Computed values

C2P2O6Te2 [C2/c, no. 15] (at 6 GPa) was studied in HSE06+D3, where its density equals 4.798 g/cm³, its mean distance to the closest neighbouring atom equals 1.548 Å and its average Te-site bond length (2 nearest neighbors) equals 2.030 Å.
O on F's site in Li2GeF6 [P42/mnm] (site 4f at 0.28 0.28 0) was studied in r2SCAN with HSE06 band edges, where its emission FWHM at 300 K for hole capture in charge state -1 equals 0.91 eV.
ordered Rb1.5K0.5O [C2/m, no. 12] was studied in r2SCAN+rVV10, where its hole eff. mass (b direction) equals 4.7 mₑ, its out-of-plane hole effective mass (⊥ ab) equals 5.9 mₑ and its effective mass of holes in the a direction equals 8.8 mₑ.
Mg3NbRh4 [I4/mmm, no. 139] was studied in DFT (r2SCAN), where its density of states at the Fermi level equals 0.29 per eV per atom.
Li3PdNp2S6 [C2/m, no. 12] was studied in DFT (r2SCAN), where its formation energy relative to the convex hull equals 90 meV atom⁻¹, its crystal binding energy relative to isolated atoms equals 4.44 eV/atom and its density equals 5.56 g/cm³.
A freestanding sheet of ordered Sn0.625Ge0.375O [Pmm2, no. 25] (1 layer) was studied in r2SCAN+rVV10, where its mean distance to the closest neighbouring atom equals 2.109 Å, its separation of the outermost nuclei along the surface normal equals 7.053 Å, its a equals 5.205 Å and its cell length b equals 5.212 Å.
In12Ga3Sn [Pmmm, no. 47] was studied in DFT (r2SCAN), where its average Bader charge of In equals 0.05 e, its average Bader charge of Ga equals -0.14 e and its average Bader charge of Sn equals -0.16 e.
Within hybrid DFT (HSE06), α-Zr2O(PO4)2 is found to have a phonon thermal conductivity in the direction of highest conductivity at 300 K from HSE06 Boltzmann transport calculations of 8.89 W/(m K).
GaN with an a-Si0.8Ti0.2O1.71N0.19 overlayer was studied in r2SCAN with hybrid band edges (remark: a learned potential made the glass), where its hole injection barrier equals 1.201 eV.
Within r2SCAN+rVV10, Cs2AgLuBr6 [Fm-3m, no. 225] is found to have a principal EFG component V_zz at the Cs site of 0.00 ×10²¹ V/m², a principal EFG component V_zz at the Ag site of 0.00 ×10²¹ V/m², a principal EFG component V_zz at the Lu site of 0.00 ×10²¹ V/m², a principal EFG component V_zz at the Br site of 15.0 ×10²¹ V/m², a (V_xx − V_yy)/V_zz at the Br site of 0.00 and a Br quadrupolar coupling magnitude of 112 MHz.
the junction between Ba0.5Pb0.5TiO3 and CaSnO3 grown on NaNbO3(001) was studied in a dielectric-dependent hybrid with spin–orbit coupling, where its E_v(Ba0.5Pb0.5TiO3) - E_v(CaSnO3) equals 1.921 eV, its computed band gap E_g of Ba0.5Pb0.5TiO3 equals 2.420 eV and its computed band gap E_g of CaSnO3 equals 5.270 eV.
K2Mn3S4 [P2/c] was studied in DFT (r2SCAN), where its computed energy band gap equals 2.13 eV.
K3CoCl5 [I4/mcm, no. 140] was studied in hybrid DFT (HSE06), where its largest sphere-integrated Co moment magnitude equals 2.58 μ_B.
A substitutional tin impurity at the germanium site (SnGe) in ordered Ge0.125Si0.875 [P-43m, no. 215] (in the growth that favours it most) was studied in r2SCAN with HSE06 band edges, where its formation energy for E_F in the middle of the band gap equals 0.59 eV.
SrFeO3 [Pm-3m, no. 221] (ion: H, by: interstitial, directions: 3) was studied in HSE06 (on a learned potential's structures, which DFT didn't relax again where its forces were small, with any size correction from that potential's own relaxations, and in HSE06's lattice), where its HSE06 3D percolation barrier for interstitial H migration equals 0.28 eV.
Within DFT (PBEsol), MgV2S6 [C2/m] (+1.5% biaxial strain in the (001) plane) is found to have a mean atomic volume of 22.5 Å3/atom.
Ti4AuC3 [P63/mmc, no. 194] was studied in DFT (r2SCAN), where its real part of the dielectric constant at a wavelength of 633 nm equals -0.89 and its imaginary permittivity ε″ at 633 nm equals 18.
Within r2SCAN+rVV10, V3S2 [I4/mmm] is found to have an absorption cross section per unit volume of a small sphere in water from 400 to 700 nm of 13 μm²/μm³ and an absorption cross section per unit volume of a small sphere in water from 700 to 1350 nm of 5.2 μm²/μm³.
rhombohedral LaOF [R-3m, no. 166] (at 300 K) was studied in DFT (r2SCAN), where its phononic part of the thermal conductivity for heat flow along the crystallographic a axis equals 8.2 W/(m K), its κ_lat (b axis) equals 8.2 W/(m K) and its c-axis phonon thermal conductivity k_ph equals 5.0 W/(m K).
Ca5Y2O7 [I4/mmm, no. 139] was studied in DFT (r2SCAN), where its magnetic moment equals 0.00 Bohr magnetons per atom.
CuAgBi2O4 [C2/m, no. 12] was studied in DFT (PBEsol), where its B_0 equals 64 GPa.
Within HSE06 with spin–orbit coupling, holes in Ca2ZnGe2O7 [P-421m] is found to have an absolute Seebeck coefficient S(T = 900 K) at doping level N = 1e+18 cm⁻³ of 818 μV K⁻¹, an absolute Seebeck coefficient S(T = 900 K) at doping level N = 1e+19 cm⁻³ of 619 μV K⁻¹, an absolute Seebeck coefficient S(T = 900 K) at doping level N = 1e+20 cm⁻³ of 421 μV K⁻¹ and an absolute Seebeck coefficient S(T = 900 K) at doping level N = 1e+21 cm⁻³ of 223 μV K⁻¹.
Within MACE-MPA-0 (machine-learned potential), InGaPBi [Cc] is found to have a G_Hill of 19.86 GPa, an E_VRH of 52.50 GPa, an isotropic Poisson ratio (VRH) of 0.322, a longitudinal wave velocity of the polycrystalline aggregate of 3.530 km/s, a speed of sound (shear waves, polycrystal) of 1.809 km/s and a Debye temperature (elastic) of 196.3 K.
The (001) surface of ZrVGe [I4/mmm] (ending in Zr over Ge) was studied in DFT (r2SCAN), where its surface energy σ equals 1.84 J m-2.